DFT results

Calculations on Ta2Ge (I4/mcm) with GGA-PBE yield a volume of 17.0 Å³ per atom.

With r²SCAN, we obtain for Ca2CuO2F2 (I4/mmm) a density of 4.09 g/cm³ and a cohesive energy of 5.17 eV/atom.